{"compound": "SrLaPt₂", "space_group": "No. 38", "method": "r2SCAN meta-GGA", "La quadrupolar coupling magnitude [MHz]": 13.9, "highest ν_NQR(La) [MHz]": 2.69}
{"compound": "Ir₂Si (100) on top of Pt (100)", "method": "r2SCAN+rVV10", "work of separation [J/m²]": 4.75, "shortest distance across the interface [angstrom]": 2.44, "Φ(Ir₂Si) − Φ(Pt) [eV]": -1.24}
{"compound": "MnPd₅", "space_group": "No. 65", "method": "DFT (PBEsol)", "bulk modulus B [GPa]": 188}
{"compound": "chalcopyrite CdGeAs₂", "system": "electrons", "method": "HSE06 + SOC", "highest power factor normalised by the relaxation time at 300 K [×10¹⁰ W/(m K² s)]": 0.77, "highest power factor normalised by the relaxation time at 600 K [×10¹⁰ W/(m K² s)]": 2.1, "highest power factor normalised by the relaxation time at 900 K [×10¹⁰ W/(m K² s)]": 4.8}
{"compound": "ordered Sn₀.₃Si₀.₇", "space_group": "No. 119", "system": "under 1 GPa", "method": "MS0", "electronic density of states near the Fermi level (within about 0.2 eV) [states/eV per atom]": 0.087}
{"compound": "KPrGeSe4", "space_group": "P21", "method": "HSE06 hybrid DFT", "remark": "4f levels left out", "computed direct gap E_g^dir [eV]": 2.57}
{"compound": "luzonite-type In₀.₂₅Ga₀.₇₅P", "space_group": "No. 215", "method": "r2SCAN + SOC", "number density of carriers of each sign without doping at 900 K [cm⁻³]": 2.7e+15}
{"compound": "Rb3K3NiBr8", "space_group": "R-3m", "method": "r2SCAN+U+rVV10", "m_e* in the ab plane [m₀]": 7.9, "electron effective mass m_e* along the c direction [m₀]": 9.2}
{"compound": "Zr₂ZnGe", "space_group": "No. 11", "method": "r2SCAN meta-GGA", "imaginary part of the dielectric constant due to interband transitions at 0.5 eV": 32, "imaginary part of the dielectric constant due to interband transitions at 0.75 eV": 24, "imaginary part of the dielectric constant due to interband transitions at 1 eV": 20, "imaginary part of the dielectric constant due to interband transitions at 1.25 eV": 18, "imaginary part of the dielectric constant due to interband transitions at 1.5 eV": 14, "imaginary part of the dielectric constant due to interband transitions at 2 eV": 14}
{"compound": "ordered ZnSiAs₁.₅P₀.₅", "space_group": "No. 5", "method": "HSE06 hybrid DFT", "computed direct gap E_g^dir [eV]": 1.77}
{"compound": "K3BiBr6", "space_group": "P21/c", "method": "r2SCAN+rVV10", "energy separation ΔE to the next valence band [eV]": 0.00}
{"compound": "La3ONS2", "space_group": "C2/m", "method": "HSE06 hybrid DFT", "ion-clamped dielectric constant": 5.28, "refractive index n": 2.30, "birefringence δ": 0.042, "reflectance in the transparent region below the gap": 0.155, "electronic contribution to the polarizability [Å³ per formula unit]": 22.7}
{"compound": "LiHoSn", "space_group": "No. 186", "method": "r2SCAN meta-GGA", "lightness in the CIE L*a*b* color space": 76, "CIELAB red-green coordinate a*": 1, "b* value": 11, "chroma (C*_ab)": 11}
{"compound": "C₈H₅F", "space_group": "No. 4", "method": "r2SCAN+rVV10", "stiffness coefficient c44 [GPa]": 6.3, "stiffness coefficient c55 [GPa]": 1.3, "stiffness coefficient c66 [GPa]": 4.1, "stiffness coefficient c15 [GPa]": 0.0, "stiffness coefficient c25 [GPa]": 0.0, "stiffness coefficient c35 [GPa]": -0.1}
{"compound": "Cs2CO3", "space_group": "P21/c", "method": "HSE06 hybrid DFT", "ion-clamped dielectric constant": 2.47, "refractive index n": 1.57, "birefringence δ": 0.068, "reflectance in the transparent region below the gap": 0.050, "electronic contribution to the polarizability [Å³ per formula unit]": 9.99}
{"compound": "KCaBr₂Cl", "space_group": "No. 63", "method": "r2SCAN+rVV10", "m_h* (∥ c) [m₀]": 1.4, "m_h* along b [m₀]": 2.3, "a-axis hole mass m_h,a [m₀]": 3.6}